Computed values

1. Cl6 Rb1 Tl2 U1 in R3, rhombohedral: r²SCAN+U spontaneous magnetization 0.096 T
2. Ti3Co2Ir in P-3m1: r²SCAN spontaneous magnetization 0.37 T, spin polarization P at the Fermi energy 69 %
3. tau-Ti3Co20B6: r²SCAN spontaneous magnetization 0.96 T, spin polarization P at the Fermi energy -24 %; vs observed: Ti3Co20B6 (phase not stated): saturation moment per atom 0.469 μB (4.2 K, at 1.8 T)
4. Sr2Eu(AsO4)2 in R-3m: r²SCAN spontaneous magnetization 0.45 T, spin polarization P at the Fermi energy 85 %
5. Eu1 O6 Pd1 Sb1 in P-31c, trigonal: r²SCAN spontaneous magnetization 0.59 T
6. W2Fe3Co in P63/mmc: r²SCAN spontaneous magnetization 1.44 T, spin polarization P at the Fermi energy -28 %
7. Cl6 Cr1 Pa1 in C2/m, monoclinic: r²SCAN+U+rVV10 spontaneous magnetization 0.27 T
8. Mn1 S12 Ti6 in C2/m, monoclinic: r²SCAN spontaneous magnetization 0.11 T, spin polarization P at the Fermi energy -39 %
9. O12 Pu3 Tl5 in P-62m, hexagonal: r²SCAN+U spontaneous magnetization 0.16 T, spin polarization P at the Fermi energy 100 %
10. Co1 Na2 O4 Pd1 in P2/m, monoclinic: r²SCAN+U spontaneous magnetization 0.14 T
11. Ce1 S6 Ta3 in R32, rhombohedral: r²SCAN (remark: the magnetic order is undecided) spontaneous magnetization 0.06 T
12. Sr3SnN in P63/mmc: r²SCAN+rVV10 spontaneous magnetization 0.049 T, spin polarization P at the Fermi energy -27 %